Q: What does SCAN give for InZnCu (F-43m, no. 216)?
A: The density of states within about 0.2 eV of the Fermi level is 0.312 states/eV per atom and the mean Fermi velocity is 13.40 10⁵ m/s.

Q: What does DFT (PBEsol) give for AuKSe2 (P4/mbm, no. 127) (-3% biaxial (100) strain at constant perpendicular cell length) (remark: doubtful)?
A: The mean electronic relative permittivity is 8.416 and the long-wavelength refractive index (mean over directions) is 2.901.